Computed values

We ran SevenNet-l3i5 (machine-learned potential) on CaC2-I [I4/mmm] and found that its unit cell volume (Z = 2) is 97.05 Å³.
We ran rVV10 on C4 S6 [P21/c, No. 14] and found that its unit cell volume is 745.3 Å³ and its number of formula units Z is 4.
When Hf1 La2 O6 Sr1 [R3, No. 146] is calculated with HSE06, the unit cell volume (hexagonal axes, 30 atoms) is 477.2 Å³.
When Hf1 Li2 Rb2 Se4 [C2/m, No. 12] is calculated with r²SCAN+rVV10, the unit cell volume is 451.4 Å³ and the number of atoms in the cell is 18.
We ran GGA-PBEsol on SrCu3AuSb2 [R3m] and found that its unit cell volume (hexagonal axes, Z = 3) is 413.3 Å³ and its volume per atom is 19.68 Å³.
When rock-salt HfN [Fm-3m] is calculated with GGA-PBE, the unit cell volume is 93.24 Å³ and the number of formula units Z is 4.
We ran SevenNet-l3i5 (machine-learned potential) on La1 O6 Pt1 Sb1 [P312, No. 149] and found that its unit cell volume is 129.1 Å³ and its number of formula units Z is 1.
We ran LDA on zinc-blende HgSe and found that its unit cell volume (Z = 4) is 224.1 Å³.